Calculated properties

| Formula | Symmetry | Functional | Mean electron effective mass [m_e] |
|---|---|---|---|
| K2TcF6 | P-3m1 | r2SCAN | 30.00 |